When RbFe3(SeO4)2(OH)6 (R-3m) is calculated with r2SCAN+U, the rms atomic displacement of rubidium per Cartesian direction at 0 K is 0.046 Å, the rms atomic displacement of iron per Cartesian direction at 0 K is 0.042 Å, the rms atomic displacement of hydrogen per Cartesian direction at 0 K is 0.137 Å, the rms atomic displacement of selenium per Cartesian direction at 0 K is 0.037 Å and the rms atomic displacement of oxygen per Cartesian direction at 0 K is 0.063 Å.
When kosmochlor (NaCrSi₂O₆) is calculated with r2SCAN+U shifted to the HSE06 gap, the threshold energy for direct absorption of 1 per micrometer is 5.00 eV, the theoretical absorption threshold measured from the band-gap energy is 0.16 eV, the threshold energy for direct absorption of 10 per micrometer is 6.70 eV, the direct absorption coefficient at 589 nm is 0.00 per μm and the theoretical maximum power conversion efficiency of a 0.5 μm thick solar cell from direct absorption is 0.0 %.
When ZrAuZn (Immm) is calculated with DFT (r2SCAN), the Zr 4d PDOS per atom integrated over occupied states is 3.4, the occupied Zr 4d band center relative to the Fermi level is -2.25 eV, the Au 5d PDOS per atom integrated over occupied states is 9.6, the occupied Au 5d band center relative to the Fermi level is -5.31 eV, the Zn 3d PDOS per atom integrated over occupied states is 9.9 and the occupied Zn 3d band center relative to the Fermi level is -7.61 eV.
We ran r2SCAN+rVV10 on CsLi₂TlBr₆ (P1) and found that its ΔEf is -1.3 eV/atom.
We ran hybrid DFT (HSE06) on rhombohedral GeTe and found that its theoretical band gap Eg is 0.8 eV. As measured, it has an optical gap of 0.8 eV (crystalline, approximate absorption edge, probably Burstein-shifted above the true gap).
When CuBe₂GaSe₄ (I-42m) is calculated with DFT (r2SCAN), the (s11 + s12) at T = 0 K is 9.08 1/TPa, the s13(0 K) is -4.41 1/TPa and the s33(0 K) is 13.1 1/TPa.
When Be on Al's site in MgAl2S4 (R-3m) (in the growth that favours it most) is calculated with r2SCAN+rVV10 with HSE06 band edges (remark: further charges may be stable), the E_form (EF at midgap) is -0.03 eV.
When Ti3Fe2Be (P4/mmm) is calculated with DFT (r2SCAN), the imaginary part of the interband dielectric function at 3 eV is 30 and the imaginary part of the interband dielectric function at 5 eV is 8.9.
When NaLi₂O₉ (Imm2) is calculated with MACE-MPA-0 (machine-learned potential) (remark: doubtful: it relaxed to a cell whose proportions differ from the given one's by over 8%), the lowest zone-centre optic mode frequency (negative when imaginary) is 51.62 1/cm.
When Li₃B₂ (R-3m) is calculated with r2SCAN+rVV10, the cell volume per atom is 13 Å^3/atom.
We ran hybrid DFT (HSE06) on S on B's site in Cu2GaBS4 (I-4) and found that its transition level ε(+1/0) measured from the VBM is 0.37 eV, its transition level ε(+1/0) measured down from the CBM is 2.71 eV, its transition level ε(0/-1) measured from the VBM is 0.99 eV, its transition level ε(0/-1) measured down from the CBM is 2.09 eV, its transition level ε(-1/-2) measured from the VBM is 1.63 eV and its transition level ε(-1/-2) measured down from the CBM is 1.45 eV.
When Ca4SbTe3 (Pm-3m) is calculated with r2SCAN+rVV10, the imaginary part of the interband dielectric function at 3 eV is 2.8 and the imaginary part of the interband dielectric function at 5 eV is 9.1.